- Nb4MoMn5 (P4/mmm): DFT (r2SCAN) mean interband ε2 from 800 to 2500 nm 37
- Li2CuRhO4 (P2/m): DFT (r2SCAN) Curie temperature 138 K, mean field temperature 373 K, Curie Weiss temperature 231 K, magnon bandwidth 605 meV
- a-Ga-In-Zn-O (cation ratio Ga:In:Zn = 40:32:28): r2SCAN+rVV10 (remark: a learned potential made the glass; this method failed its lab check; its conductivities tend to be low) Allen-Feldman thermal conductivity at 300 K 0.752 W/(m K), thermal diffusivity at 300 K 0.296 mm²/s
- CaPd2Ag3 (P6/mmm): DFT (r2SCAN) electrons per atom (filled shells, Pd 4d) 9.6, band centre from the Fermi level (filled shells, Pd 4d) -2.18 eV, electrons per atom (filled shells, Ag 4d) 9.9, band centre from the Fermi level (filled shells, Ag 4d) -4.72 eV
- Ba2NiSbN (P4/mmm): r2SCAN+rVV10 quadrupole coupling size (Ni) 6.08 MHz, highest NQR line (Ni) 3.04 MHz, field gradient Vzz (Sb) 39.0 ×10²¹ V/m², field gradient's asymmetry (Sb) 0.00, quadrupole coupling size (Sb) 512 MHz, highest NQR line (Sb) 154 MHz
- K2Mn2C12O12·2H2O (P2_1/c): r2SCAN+rVV10 bulk modulus 43 GPa
- Na3Li5S4 (Pm): hybrid DFT (HSE06) calculated band gap 3.9 eV
- YZrSb (P4/nmm): r2SCAN+rVV10 states at the Fermi level 0.69 per eV per atom
- Zr3SiC2 (P6_3/mmc), (10-10) surface: DFT (r2SCAN) surface energy 1.8 J/m²
- NbPtAu (Cmcm): DFT (r2SCAN) interband ε2 (3 eV) 19, interband ε2 (5 eV) 13
- HfZrW2V4Ge4 (I4mm): DFT (PBEsol) density of states within about 0.4 eV of the Fermi level 0.608 states/eV per atom, elastic constant C11 406.9 GPa, elastic constant C12 39.71 GPa, elastic constant C13 128.8 GPa, elastic constant C33 349.0 GPa, elastic constant C44 95.76 GPa
- a-SnMgZnWOx (Sn:Mg:Zn:W = 56:23:16:5): r2SCAN+rVV10 (remark: a learned potential made the glass) density 5.89 g/cm³
- LiTa3O8 (P21/c), holes: HSE06+SOC Seebeck coefficient at 300 K (doping 1e+18 per cm³) 644 μV/K, Seebeck coefficient at 300 K (doping 1e+19 per cm³) 446 μV/K, Seebeck coefficient at 300 K (doping 1e+20 per cm³) 252 μV/K
- NaCaSbCl6 (P312): HLE17 calculated band gap 4.0 eV
- Ca2TiMoO6 (P21/c): r2SCAN+U field gradient Vzz (Ca) -2.00 ×10²¹ V/m², field gradient's asymmetry (Ca) 0.23, quadrupole coupling size (Ca) 1.97 MHz, highest NQR line (Ca) 0.420 MHz, field gradient Vzz (Ti) -3.14 ×10²¹ V/m², field gradient's asymmetry (Ti) 0.41
- MnAlF7 (C2221): r2SCAN+U density 3.69 g/cm³, energy above competing phases 41 meV/atom